Calculated properties

1. Bi2In3O8 (C2/m): DFT (r2SCAN) net spin moment with SOC 0.65 μB per formula unit
2. Ac2Cs5F12 (C2/m): DFT (r2SCAN) net spin moment with SOC 0.88 μB per formula unit